optB88-vdW predicts that fcc Ni has a volume of the conventional unit cell of 43.36 Å³ and a number of atoms in the cell of 4. DFT (PBEsol) predicts that Fe6Co2Pt (Immm) has a unit cell volume of 210.4 Å³ and a number of formula units Z of 2.